Computed values

Task: estimate the r²SCAN+D3(BJ) result for Cu3LaAs2 [P-3m1].
Answer: unit cell volume 102.7 Å³ and number of atoms in the cell 6

Task: estimate the r²SCAN+rVV10 result for tetragonal AgAlIn$_{2}$Sb$_{2}$Te$_{2}$ [P$\bar{4}$m2].
Answer: unit cell volume 261.0 Å³, number of formula units Z 1 and volume per atom 32.63 Å³

Q: What does r2SCAN give for YPd6Sn [P4/mmm]?
A: The unit cell volume is 132.9 Å³ and the number of atoms in the cell is 8.

Q: What does r2SCAN give for Li7N2Cl [C2/c]?
A: The unit cell volume (Z = 4) is 464.0 Å³.

Task: estimate the PBE result for orthorhombic AlCoTaTi [Pmmm].
Answer: conventional cell volume (4 atoms) 59.44 Å³

Q: What does HSE06 give for hexagonal aluminum [P6/mmm]?
A: The unit cell volume is 50.88 Å³ and the number of atoms in the cell is 3.

Task: estimate the r2SCAN result for trigonal GaH$_{2}$O$_{6}$P$_{2}$Rb [P$\bar{3}$m1].
Answer: unit cell volume (Z = 1) 172.8 Å³

Task: estimate the r²SCAN+D4 result for rhombohedral SeTe$_{2}$ [R3m].
Answer: unit cell volume (hexagonal axes, Z = 3) 280.2 Å³ and volume per atom 31.13 Å³